Computed values

Compound; Space group; Functional; Result
ScNiPdGa; F-43m; r2SCAN meta-GGA; "volume of the conventional unit cell 235.8 Å³; number of formula units Z 4"
Os₂Si₃ (osmium sesquisilicide); Pbcn; MS2; "volume of the conventional unit cell 555.6 Å³; number of atoms in the cell 40"
PbV₂O₇; Pa-3; r²SCAN+U; "volume of the conventional unit cell 720.8 Å³; number of atoms in the cell 40"
Nd₂FeIrO₆; P4/mmm; PET-OMat-S (machine-learned potential); volume of the conventional unit cell (10 atoms) 124.5 Å³
In5Sb4As; R3m; PET-MAD-S 1.6 (machine-learned potential); "volume of the conventional unit cell (hexagonal axes) 1008 Å³; number of formula units Z 3"
Sr₂CaAlN₃; P4/mmm; SevenNet-l3i5 (machine-learned potential); volume of the conventional unit cell (7 atoms) 130.4 Å³
Nb₄CN; P-3m1; HSE06 hybrid DFT; "volume of the conventional unit cell 82.00 Å³; number of formula units Z 1"
VTi₂Si₂C₅; P3m1; AM05; "volume of the conventional unit cell (Z = 1) 114.9 Å³; volume per atom 11.49 Å³"
Al3PAs2; P3m1; revPBE; volume of the conventional unit cell (Z = 1) 138.6 Å³
hexagonal-diamond germanium; -; r2SCAN meta-GGA; "volume of the conventional unit cell (4 atoms) 91.52 Å³; volume per atom 22.88 Å³"
InH₂F; P4/mmm; PET-MAD-S 1.6 (machine-learned potential); volume of the conventional unit cell (Z = 1) 60.12 Å³
MgCd₃SeTe₃; P3m1; r2SCAN meta-GGA; "volume of the conventional unit cell 266.0 Å³; number of formula units Z 1"
anduoite (ruthenium diarsenide); -; DFT-LDA; "volume of the conventional unit cell 99.69 Å³; number of atoms in the cell 6"
MnVO₄; I4₁md; HSE06 hybrid DFT; "volume of the conventional unit cell 225.4 Å³; number of formula units Z 4"
CaMg₂P₂; P-3m1; B3PW91; "volume of the conventional unit cell 108.0 Å³; number of formula units Z 1"
Sr2ZnN2; I4/mmm; r2SCAN meta-GGA; volume of the conventional unit cell (Z = 2) 189.6 Å³
CaTeO₄ (calcium tellurate); I4₁/a; SevenNet-l3i5 (machine-learned potential); "volume of the conventional unit cell (24 atoms) 328.6 Å³; volume per atom 13.69 Å³"
NaLaBiI; P4/mmm; DFT (PBE); "volume of the conventional unit cell 145.0 Å³; number of formula units Z 1; volume per atom 36.24 Å³"
Mg₂Pd₃Ti₂O₁₂; P-1; r²SCANh; "volume of the conventional unit cell 208.2 Å³; number of formula units Z 1"
Sc2(CN2)3; P6/mmm; r2SCAN meta-GGA; volume of the conventional unit cell (11 atoms) 165.3 Å³
Sc3Co6AlIn2; C2/m; HSE06 hybrid DFT; "volume of the conventional unit cell 335.9 Å³; number of formula units Z 2"
InSnTe₂; I4₁/amd; r2SCAN meta-GGA; "volume of the conventional unit cell 499.2 Å³; number of atoms in the cell 16; volume per atom 31.20 Å³"
LaPdGa3; I-4m2; r2SCAN meta-GGA; volume of the conventional unit cell (10 atoms) 196.8 Å³
Ca₂Zn₂SiGe; P-6m2; PET-OMAD-S (machine-learned potential); "volume of the conventional unit cell 123.9 Å³; number of formula units Z 1"
zinc-blende AlAs; F-43m; r2SCAN meta-GGA; "volume of the conventional unit cell 182.9 Å³; number of formula units Z 4"
Ni₃CdN; Pm-3m; SevenNet-0 (machine-learned potential); volume of the conventional unit cell (Z = 1) 57.11 Å³
ScRuAs; P-62m; r2SCAN meta-GGA; "volume of the conventional unit cell 145.3 Å³; number of formula units Z 3; volume per atom 16.15 Å³"
CuCdAuSiSe₄; I-4; r2SCAN meta-GGA; "volume of the conventional unit cell 379.2 Å³; number of atoms in the cell 16; volume per atom 23.70 Å³"
Sr₂Mg₂HfScAu₄; C222; DFT-LDA; "volume of the conventional unit cell 458.5 Å³; number of formula units Z 2"
TaNbN₂; P-6m2; r2SCAN meta-GGA; "volume of the conventional unit cell 43.28 Å³; number of atoms in the cell 4"
Ca₂AgSn; Fm-3m; vdW-DF-cx; volume of the conventional unit cell (Z = 4) 413.9 Å³
MgZn3SSe3; Cm; r²SCAN+D4; "volume of the conventional unit cell 360.4 Å³; number of formula units Z 2"